D022 Mn3Ga (I4/mmm, No. 139) / LDA / magnetic moment 1.43 μB per formula unit
tetragonal GdRuIrSi2 (I-4m2, No. 119) / r2SCAN / magnetic moment 0.00 μB per formula unit
CrPbS2 (R-3m) / PBEsol (remark: another spin order may be lower) / magnetic moment 2.81 μB per formula unit
cubic K2CrAgBr6 (Fm-3m, No. 225) / PBEsol (remark: another spin order may be lower) / magnetic moment 3.0 μB per formula unit
tetragonal Li2CrO3 (I4/mmm, No. 139) / r2SCAN+U / magnetic moment 0.00 μB per formula unit
tetragonal CdZnGe2P4 (I-4, No. 82) / HSE06 / magnetic moment 0.00 μB per formula unit
orthorhombic PdHf15N8 (Imm2, No. 44) / r2SCAN / magnetic moment 0.00 μB per formula unit
triclinic MnTe5F (P-1, No. 2) / rev-vdW-DF2 (remark: another spin order may be lower) / magnetic moment 4.11 μB per formula unit
Cs4RhSbCl12 (P4/mmm) / r2SCAN+rVV10 / magnetic moment 0.00 μB per formula unit
RbTlRuF6 (F-43m) / r2SCAN (remark: another spin order may be lower) / magnetic moment 2.00 μB per formula unit
monoclinic RbVB2O6 (Cc, No. 9) / LDA / magnetic moment 0.00 μB per formula unit
rhombohedral LaMnCo2 (R-3m, No. 166) / r2SCAN / magnetic moment 0.00 μB per formula unit